Q: What does PBEsol give for Y3PdAg2 in P4/mmm, #123?
A: The bulk elastic modulus is 83 GPa.

Q: What does PBEsol give for TaW2Mo in P4mm, #99?
A: The E_form is -0.11 eV/atom.

Task: estimate the rVV10 result for Si2Sb2TeSe5 in P1, #1 (under an applied pressure of 2 GPa) (remark: without LO-TO splitting).
Answer: highest-frequency Γ mode without LO–TO splitting 509 1/cm

Task: estimate the HSE06 result for AgBi2RhO6 in R3, #146.
Answer: calculated minimum direct energy gap 0.94 eV, calculated band gap including spin-orbit coupling 0.86 eV and calculated lowest direct bandgap including spin-orbit interaction 0.89 eV